YScAu in P-62m / r2SCAN / heat of formation: -0.71 eV atom⁻¹
W3Ru in Immm / HSE06 / heat of formation: 0.16 eV atom⁻¹
V3SnN in Pm-3m / PET-OMAD-S (machine-learned potential) / heat of formation: -0.70 eV atom⁻¹
La2Ni3AuSb4 in P-4m2, #115 / r2SCAN / heat of formation: -0.71 eV atom⁻¹
Zr2Pt2In in P42/mnm / r2SCAN / heat of formation: -1.06 eV atom⁻¹
Cu2PdCl4 in I4/m, #87 / r2SCAN / heat of formation: -0.62 eV atom⁻¹
antiperovskite Co3CuN / r2SCAN / heat of formation: 0.05 eV atom⁻¹
CmCrPo2O in C2/m, #12 / r2SCAN / heat of formation: -1.47 eV atom⁻¹
Rb4HI2Cl in P2/m / r²SCAN+rVV10 / heat of formation: -1.46 eV atom⁻¹
Ta2NbIr in Ama2 / PET-OMAD-S (machine-learned potential) / heat of formation: -0.45 eV atom⁻¹
In5Sb in Cmmm / r2SCAN / heat of formation: 0.00 eV atom⁻¹
SiSe2 in P21/c, #14 / r²SCAN+rVV10 / heat of formation: -0.50 eV atom⁻¹; vs observed: SiSe2 (phase not stated): formation enthalpy -177.6 kJ/mol, or -0.6136 eV/atom (single crystal, 298.15 K, fluorine combustion calorimetry)
DyErAg2O4 in P-3m1 / r2SCAN / heat of formation: -2.52 eV atom⁻¹
Ta6Mo5Fe in Immm / r2SCAN / heat of formation: -0.16 eV atom⁻¹
Cs2CaICl3 in Immm, #71 / PBEsol / heat of formation: -2.09 eV atom⁻¹
Zr2NbRh2 in Immm, #71 / optB88-vdW / heat of formation: -0.50 eV atom⁻¹
Li6NBr3 in P21/c, #14 / r2SCAN / heat of formation: -1.23 eV atom⁻¹
MgHg2ZnTe4 in R3m, #160 / optB88-vdW / heat of formation: -0.36 eV atom⁻¹
CsLiHfSe3 in Cmcm / r²SCAN+rVV10 / heat of formation: -1.58 eV atom⁻¹
MgHfIr2 in P4/mmm, #123 / optB86b-vdW (remark: doubtful: it includes the strain energy of another functional's geometry) / heat of formation: -0.83 eV atom⁻¹
Y8As3PS3 in R-3m, #166 / r2SCAN / heat of formation: -1.90 eV atom⁻¹
CsZn4Bi3 in P4/mmm, #123 / HSE06 / heat of formation: -0.12 eV atom⁻¹
CsMgZnBO3Br2 in R3, #146 / SevenNet-l3i5 (machine-learned potential) / heat of formation: -2.06 eV atom⁻¹
VNiGa in I4mm, #107 / r2SCAN / heat of formation: -0.29 eV atom⁻¹